Computed values

At the HSE12s level, TaRb3Se3Te (No. 36) shows a calculated Eg^dir of 2.655 eV.
According to SCAN0, MgCdZnSe3 (P63mc) has a calculated Eg^dir of 3.020 eV and a median of the optical transition energies of 7.559 eV.
According to r²SCAN+SOC, Ga3PAsSb (No. 44) has a calculated Eg^dir of 0.529 eV.
At the HSE06 level, K3P (potassium phosphide) (No. 194) shows a calculated Eg^dir of 0.888 eV.